Computed values

Calculations on tetragonal BaHfN₂ in P4/nmm with r2SCANh yield a volume of the conventional unit cell of 142.9 Å³ and a number of formula units Z of 2.

With LAK, we obtain for double perovskite Cs₂NaInCl₆ a conventional cell volume (Z = 4) of 1166 Å³.

Calculations on monoclinic Nb₂Mo₂CN₃ in Pm with r2SCAN+D3(BJ)-ATM yield a cell volume of 83.86 Å³ and a number of atoms in the cell of 8.

With PET-OMAD-S (machine-learned potential), we obtain for tetragonal CuIn₂AsSe₂ in I-4m2 a unit cell volume (Z = 2) of 305.3 Å³.

Calculations on rhombohedral Pt₃Al in R-3m with HSE12s yield a cell volume (hexagonal axes) of 174.1 Å³, a number of atoms in the cell of 12 and a volume per atom of 14.51 Å³.

With LDA, we obtain for Cd4SO3 in Pm-3m a volume of the conventional unit cell (8 atoms) of 112.0 Å³.

Calculations on tetragonal TaIr₂ in I4₁/amd with r2SCAN yield a conventional cell volume of 365.0 Å³, a number of atoms in the cell of 24 and a volume per atom of 15.21 Å³.

With TPSS, we obtain for HfTaNbZrO8 in Cmm2 a unit cell volume of 298.7 Å³, a number of formula units Z of 2 and a volume per atom of 12.45 Å³.

Calculations on triclinic Cu₂ZnSnSe₂Te₂ in P1 with PBEsol yield a conventional cell volume of 202.1 Å³ and a number of formula units Z of 1.

Calculations on tetragonal NbW₃ in P4/mmm with r2SCAN yield a volume of the conventional unit cell of 65.41 Å³ and a number of formula units Z of 1.

Calculations on AgCu2I4 in P-42m with GFN1-xTB (tight binding) yield a unit cell volume of 232.4 Å³ and a number of atoms in the cell of 7.

With HSE06, we obtain for hexagonal TaZn₅ in P-62m a volume of the conventional unit cell (6 atoms) of 90.56 Å³.

Calculations on RbHgBr3 in Pm-3m with PBE yield a unit cell volume of 180.3 Å³ and a number of formula units Z of 1.

Calculations on marcasite FeS₂ with PBE yield a unit cell volume of 82.06 Å³ and a number of atoms in the cell of 6.

Calculations on orthorhombic Ir₂Pb in Pnma with r2SCAN yield a conventional cell volume (12 atoms) of 206.8 Å³.

With r2SCAN, we obtain for cubic MnAuSb in F-43m a unit-cell volume (12 atoms) of 264.0 Å³.

With r2SCAN, we obtain for hexagonal Sc₅Pt₉Si₇ in P-6 a cell volume of 334.7 Å³ and a number of atoms in the cell of 21.

With r2SCAN, we obtain for tetragonal GeSe₂ in P4₂/mnm a cell volume V (6 atoms) of 142.7 Å³.

Calculations on Au in Fm-3m with PBEsol yield a unit cell volume of 68.08 Å³ and a number of atoms in the cell of 4.

Calculations on tetragonal TaTi₄C₅ in I4/m with PET-OMAD-S (machine-learned potential) yield a cell volume V of 202.0 Å³ and a number of formula units Z of 2.

With r2SCAN, we obtain for orthorhombic Ba₂HfS₄ in Pbam a volume of the unit cell of 386.5 Å³ and a number of formula units Z of 2.

Calculations on tetragonal HgCdSiTe₄ in I-4 with r2SCAN+rVV10 yield a unit cell volume (14 atoms) of 450.0 Å³.

Calculations on monoclinic ZnGa₂SnN₄ in Pm with r2SCAN yield a cell volume (8 atoms) of 99.36 Å³ and a volume per atom of 12.42 Å³.

Calculations on monoclinic Ta₂CrTe₆ in C2/m with r2SCAN+rVV10 yield a volume of the unit cell (18 atoms) of 502.7 Å³.